Calculated properties

| formula | space group | system | method | remark | result |
|---|---|---|---|---|---|
| Ba$_{4}$Rh | Cmmm, orthorhombic | - | r2SCAN+rVV10 | - | rhodium electric field gradient (V$_{zz}$) -3.48 ×10²¹ V/m²; Rh-site field-gradient asymmetry parameter 0.95 |
| hexagonal Ti (10$\bar{1}$1)/orthorhombic BaTiO$_{3}$ (100) | - | - | r2SCAN+rVV10 | - | shortest interatomic distance across the interface 1.99 Å; dipole-induced potential shift at the interface -0.27 eV |
| AsPRb$_{6}$ | P$\bar{6}$m2, hexagonal | - | r2SCAN+rVV10 | - | mean Bader charge on rubidium atoms 0.66 e; mean Bader charge on arsenic atoms -1.98 e; mean Bader charge on phosphorus atoms -2.00 e |
| Hf$_{2}$Te$_{3}$ | R$\bar{3}$, rhombohedral | - | DFT (r2SCAN) | - | magnetic moment 0.00 μB per atom |
| Cu (111)/RuSi (110) (caesium chloride structure) | - | - | r2SCAN+rVV10 | - | separation work 3.20 J/m2; adhesion energy W$_{ad}$ (capped at twice the metal's surface energy) 3.20 J/m2; contact angle θ 44 °; interlayer distance at the interface 2.14 Å |
| HfTi3Si2C6 | P3m1 | +0.75% biaxial strain in the (0001) plane | DFT (LDA) | - | ΔE vs. the undeformed cell 1.352 meV/atom; mean biaxial stress (tension positive) 2.454 GPa |
| GeSeY$_{2}$ | I4$_{1}$/amd, tetragonal | - | r2SCAN+rVV10 | - | shortest Y–Ge bond length 2.87 Å; shortest Y–Se bond length 2.90 Å |
| AlC$_{2}$Mn$_{4}$Sn (11$\bar{2}$0) | P$\bar{6}$m2, hexagonal | 7.3 Å film | SevenNet-0 (machine-learned potential) | not the ground state | surface energy σ 1.56 J/m2 |